First-principles data

With r2SCAN, we obtain for Ti<sub>2</sub>AuB<sub>2</sub> [Cmmm] a stiffness coefficient c<sub>11</sub> of 436 GPa, a stiffness coefficient c<sub>12</sub> of 113 GPa, a stiffness coefficient c<sub>13</sub> of 112 GPa, a stiffness coefficient c<sub>22</sub> of 285 GPa, a stiffness coefficient c<sub>23</sub> of 174 GPa and a stiffness coefficient c<sub>33</sub> of 318 GPa.